Calculated properties

According to r2SCAN, Y2ZrAlN (P4/mmm) has a C11 of 205 GPa, a C12 of 32.1 GPa, a C13 of 66.2 GPa, a C33 of 242 GPa, a C44 of 74.5 GPa and a C66 of 58.0 GPa.

According to r2SCAN+rVV10, C14H12B2O4 (P2_1/c) has a C11 of 13.9 GPa, a C12 of 10.4 GPa, a C13 of 4.1 GPa, a C22 of 33.0 GPa, a C23 of 2.0 GPa and a C33 of 235 GPa.

According to r2SCAN, Ni3Sn-type Rh3Mo has a C11 of 492 GPa, a C12 of 187 GPa, a C13 of 195 GPa, a C33 of 540 GPa and a C44 of 123 GPa.

At the r2SCAN level, Mg2Ni3Al9 (C2/c) shows a C11 of 184 GPa, a C12 of 105 GPa, a C13 of 53.6 GPa, a C22 of 187 GPa, a C23 of 56.8 GPa and a C33 of 179 GPa.